Simulation summary

r2SCAN+U run on Cr2O3 (R-3) finished: effective mass of electrons in the (001) plane = 2.7 m_0, effective mass of electrons along the crystallographic c axis = 2.9 m_0
r²SCAN run on BaRhO6I (P312) (remark: without LO-TO splitting) finished: highest optical phonon frequency at Γ = 664 cm⁻¹
r²SCAN run on BaSr2LaIr (P4/mmm, tetragonal) finished: asymmetry parameter η of the La EFG tensor = 0.00, absolute value of eQV_zz/h at the lanthanum nucleus = 43.9 MHz, highest nuclear quadrupole resonance frequency of lanthanum = 9.40 MHz
r²SCAN run on KPb2Cl5 (P2_1/c, monoclinic) finished: G-modulus = 12 GPa, E-modulus = 31 GPa; vs observed: shear modulus = 14.3 GPa (monoclinic, G66 component), Young's modulus = 27 GPa (single crystal, E3, along axis 3, approximate)
r²SCAN run on Ti8FeAg3 (P4/mmm) (remark: metallic, and in good metals electrons carry most of the heat) finished: B/G = 2.08, compressional wave velocity = 5.72 km/s, shear-wave speed cs = 3.09 km/s, mean sound velocity vm = 3.45 km/s, characteristic Debye temperature Θ = 405 K, minimum lattice thermal conductivity = 1.0 W/m·K
HSE run on Na3ZrV2Se6 (C2/m, monoclinic) finished: calculated VBM–CBM gap = 1.2 eV
r²SCAN run on TmPd2Si2 (I4/mmm) finished: relative change in cell parameter a (%) for a relative volume change of 1% = 0.43, percent c-axis strain at 1% volumetric strain = 0.14
HISS run on ordered In0.5Al0.5Sb (Pmmn, orthorhombic) (remark: doubtful: it relaxed to a cell whose proportions differ from the given one's by over 8%) finished: electronic DOS in a window of about ±0.2 eV centered on the Fermi energy = 0.284 states/eV per atom
r²SCAN run on Rh6AuIn5 (Cmmm, orthorhombic) finished: C44 = 93.7 GPa, C55 = 94.2 GPa, C66 = 40.7 GPa
r2SCAN+rVV10 run on Na2LaTmTe4 (P2/m, monoclinic) (remark: 4f levels left out) finished: calculated VBM–CBM gap = 1.6 eV
r2SCAN+SOC run on BaCaGa4O8 (Imm2, orthorhombic), free holes finished: thermoelectric power at 600 K and a carrier density of 1e+18 cm⁻³ = 780 μV K⁻¹, thermoelectric power at 600 K and a carrier density of 1e+19 cm⁻³ = 582 μV K⁻¹, thermoelectric power at 600 K and a carrier density of 1e+20 cm⁻³ = 385 μV K⁻¹, thermoelectric power at 600 K and a carrier density of 1e+21 cm⁻³ = 197 μV K⁻¹
r²SCAN run on TiReSi (P-62m, hexagonal) finished: imaginary part of the interband dielectric function at 3 eV = 24, imaginary part of the interband dielectric function at 5 eV = 10
r2SCAN+rVV10 run on K2NaH2IO6·4H2O (P-1) finished: calculated smallest same-k valence-to-conduction gap with SOC = 3.52 eV
r²SCAN run on Zr5Ge2Sb (I4/mcm, tetragonal) finished: imaginary part of the interband dielectric function at 3 eV = 12, imaginary part of the interband dielectric function at 5 eV = 12
rev-vdW-DF2 run on Ge2SeTe (Pmc21), sheet, 4 layers (remark: doubtful: the cells may differ in a second way, such as a distortion that only some of them made, so their differences needn't come from the stated change) finished: cleavage energy = 0.4 J m⁻²
r2SCAN+rVV10 run on SnSe2 on MgAl2S4 finished: interlayer binding energy = 12.21 meV/Å^2, interlayer distance d = 3.574 Å, potential step due to the interface dipole = 0.061 eV
HSE run on BeCO3 (R-3c, rhombohedral) finished: calculated lowest direct bandgap = 6.79 eV
r2SCAN+U run on Mn12O7F17 (P1, triclinic) finished: density of electronic states at εF = 0.14 per eV per atom
r²SCAN run on ordered In0.75Ga0.25N (Cm, monoclinic) finished: αV/3 at 300 K = 4.2 ×10⁻⁶ K⁻¹, average linear CTE (300–1000 K) = 5.6 ×10⁻⁶ K⁻¹, mean linear CTE at 300 K (full QHA) = 4.3 ×10⁻⁶ K⁻¹, Grüneisen parameter γ at 300 K = 0.85, isochoric temperature derivative of pressure at 300 K = 1.9 MPa/K, ΔVZP/V_static = 0.62 % of volume
r²SCAN run on ZrCuSi2 (P4/nmm) finished: average volume per atom = 15 Å³ per atom
r2SCAN+rVV10 run on Ba3AgNbS6 (R-3c) finished: linear pressure coefficient of Eg = -24.8 meV/GPa, calculated slope of Eg versus the natural logarithm of volume = 1.33 eV, calculated logarithmic volume derivative of the minimum direct bandgap = 0.97 eV, K = 53.8 GPa
r2SCAN with HSE06 band edges run on orthorhombic CaGeO3 perovskite, Li substituting for Ca (Li_Ca) finished: (-/0) acceptor level above the valence band = 0.91 eV, (-/0) acceptor level below the conduction band = 2.98 eV
r2SCAN+rVV10 with HSE06 band edges run on film of F-43m aluminum antimonide (110) on F-43m gallium antimonide (110) finished: valence band offset Ev(AlSb) − Ev(GaSb) = -0.49 eV, conduction band offset Ec(AlSb) − Ec(GaSb) = 0.45 eV; vs observed: the interface of GaSb with AlSb: valence band offset = 0.4 eV (in size), conduction band offset = 0.5 eV (AlSb's edge is the higher, superlattice)
r²SCAN run on Ba4Sb2O9 (P6_3/mmc, hexagonal) finished: hole effective mass in the ab plane = 4.1 m_0